When Pd9Ni2Au [P4/mmm] is calculated with DFT (PBEsol), the total magnetic moment per atom is 0.28 μB per atom.
We ran r²SCAN+rVV10 on monoclinic CuAuTa2Se5 [Pm, monoclinic] and found that its total magnetic moment per atom is 0.00 μB per atom.
When tetragonal Sr2Fe2OS2F2 [I4/mmm, tetragonal] is calculated with DFT (r2SCAN), the total magnetic moment per atom is 0.00 μB per atom.
When BaVO3 [P21/m] is calculated with DFT (r2SCAN), the total magnetic moment per atom is 0.20 μB per atom.